Computed values

Calculations on triclinic MnAlSb2O6 (P1, No. 1) with r2SCAN+rVV10 (remark: the magnetic order is undecided) yield a net moment of 4.0 μB/formula unit.